r²SCAN+SOC gives holes in the valence band of WTe<sub>2</sub> (tungsten telluride) (R3m, no. 160) (remark: The undoped crystal's own electrons and holes change the coefficient by 10 μV/K or more up to 10¹⁹ per cm³ at 900 K, and the second set's often at heavier doping and lower temperature too. Those values hang on the gap, and on giving electrons and holes the same relaxation time. r2SCAN usually makes a gap too narrow. HSE06 gives these bands a gap of 0.96 eV) a Seebeck coefficient at 300 K (doping 1e+18 per cm³) of 501 μV/K, a Seebeck coefficient at 300 K (doping 1e+19 per cm³) of 304 μV/K, a Seebeck coefficient at 300 K (doping 1e+20 per cm³) of 117 μV/K and a Seebeck coefficient at 300 K (doping 1e+21 per cm³) of 34 μV/K.
r²SCAN+SOC predicts that conduction electrons in cubic perovskite CsYbF<sub>3</sub> (remark: The undoped crystal's own electrons and holes change the coefficient by 10 μV/K or more up to 10²⁰ per cm³ at 300 K, up to 10²⁰ at 600 K and up to 10²¹ at 900 K, and the second set's often at heavier doping and lower temperature too. Those values hang on the gap, and on giving electrons and holes the same relaxation time. r2SCAN can close a real gap. HSE06 gives these bands a gap of 1.18 eV) has a Seebeck coefficient at 300 K (doping 1e+18 per cm³) of -40 μV/K, a Seebeck coefficient at 300 K (doping 1e+19 per cm³) of -40 μV/K, a Seebeck coefficient at 300 K (doping 1e+20 per cm³) of -39 μV/K and a Seebeck coefficient at 300 K (doping 1e+21 per cm³) of -14 μV/K.